Computed values

formula & space group & system & method & remark & result \\
\hline
SnPtO4 & Cmmm & (010) surface, 9.9 Å film & MS0 & doubtful: it includes the strain energy of another functional's geometry & surface energy γ 1.23 J/m^2 \\
hexagonal CdS(10-10)/GaAs(111)A junction, lattice match 2 & - & - & r2SCAN+rVV10 & - & work of separation 0.884 J/m^2; shortest interfacial contact distance 2.35 angstrom; potential step due to the interface dipole 0.862 eV \\
ScTiNO₂ & I2₁2₁2₁, #24 & - & MACE-MPA-0+D3(BJ) (machine-learned potential) & without LO-TO splitting & highest optical phonon frequency at Γ 817 cm⁻¹ \\
HfZr₂TaN₄ & P2/m, #10 & - & PET-OMat-S (machine-learned potential) & - & minimum optical phonon frequency ω_min at the Γ point (imaginary modes negative) 80.70 cm⁻¹ \\